DFT results

When InCdBiBr2Cl4 in C2 is calculated with r2SCAN+SOC, the volume of the conventional unit cell (18 atoms) is 598.1 Å³. When La2Te3 (lanthanum sesquitelluride) in Fddd is calculated with PBEsol, the volume of the conventional unit cell is 3186 Å³ and the number of atoms in the cell is 80. We ran HSEsol on Na2O in Fm-3m and found that its volume of the conventional unit cell is 162.7 Å³ and its number of atoms in the cell is 12. When SrCuSn in P63/mmc is calculated with HSEsol, the volume of the conventional unit cell (6 atoms) is 160.2 Å³.